DFT results

| formula | symmetry | theory | result |
|---|---|---|---|
| ZrS2 | P21/c | PET-OMAD-S (machine-learned potential) | volume of the unit cell 237.5 Å³; number of formula units Z 4 |
| TaVN2 | P3m1 | DFT (PBEsol) | conventional cell volume (Z = 3) 134.3 Å³; volume per atom 11.19 Å³ |
| Ce<sub>2</sub>H<sub>2</sub>STe | P-3m1 | SevenNet-l3i5 (machine-learned potential) | cell volume (Z = 1) 113.3 Å³ |
| C<sub>2</sub>N<sub>4</sub>O<sub>4</sub>S<sub>3</sub> | C2/c | r2SCAN+D3(BJ) | unit cell volume 775.8 Å³; number of formula units Z 4 |
| SrMg3Ga | P4/nmm | r2SCAN meta-GGA | volume of the unit cell 255.8 Å³; number of formula units Z 2 |
| As<sub>2</sub>CoZr<sub>3</sub> | Pnma | r2SCAN meta-GGA | volume of the conventional unit cell 431.3 Å³; number of formula units Z 4 |
| Ag2F9 | P2/m | DFT (PBE) | cell volume V (11 atoms) 192.4 Å³ |
| monoclinic ordered In0.75Ga0.25Te0.5Se0.25S0.25 | Cm | r2SCAN+D3(BJ) | unit cell volume (16 atoms) 502.5 Å³ |
| GeSi<sub>7</sub> | R3m | GFN1-xTB (tight binding) | unit-cell volume (hexagonal axes) 533.7 Å³; number of formula units Z 3 |
| BPt<sub>8</sub>Si<sub>2</sub> | C2/m | r2SCAN meta-GGA | unit cell volume (Z = 2) 333.1 Å³ |
| O<sub>6</sub>Sr<sub>2</sub>TiZr | Fm-3m | rigid-ion Morse (force field) | unit cell volume 525.8 Å³; number of formula units Z 4 |
| Rh3Cu4 | I4/mmm | r2SCAN meta-GGA | cell volume (Z = 2) 175.8 Å³ |
| Sc2Mg6SnC | P3m1 | r2SCAN meta-GGA | unit cell volume (10 atoms) 215.3 Å³ |
| ZrScN2 | P4/mmm | PET-OMAD-S (machine-learned potential) | volume of the unit cell (4 atoms) 45.70 Å³ |
| Heusler AlCu<sub>2</sub>Ti | - | r2SCAN+D3(BJ) | conventional cell volume (Z = 4) 209.5 Å³; volume per atom 13.09 Å³ |
| NaCl-type cadmium sulfide | - | DFT (PBEsol) | cell volume (Z = 4) 158.0 Å³ |